When HAlO₂ (space group Pmn2₁) is calculated with GGA-PBEsol, the longest distance from Al to its first shell of neighbours is 1.994 Å.
We ran GGA-PBE on ordered AlTa₀.₅Nb₀.₅O₄ (space group Cm) (-1.5% biaxial strain in the (001) plane) and found that its longest distance from Al to its first shell of neighbours is 2.041 Å and its strain normal to the (001) plane is 0.969 %.
When Ga3AlAs4 (space group Amm2) (at 8 GPa) is calculated with GGA-PBE, the longest distance from Al to its first shell of neighbours is 2.403 Å and the change in volume is -9.448 %.
We ran GGA-PBE on Al₃O₄ (aluminum oxide) (space group Imma) (at 1.5 GPa) and found that its longest distance from Al to its first shell of neighbours is 2.017 Å and its change in volume is -0.873 %.